{"compound": "Zn3Cd3S4Se2", "space_group": "P3m1", "method": "r²SCAN", "formation energy from the elements [eV/atom]": -0.85}
{"compound": "In4Cu2Ba14N7", "space_group": "P2/m", "method": "r²SCAN+rVV10", "formation energy from the elements [eV/atom]": -0.58}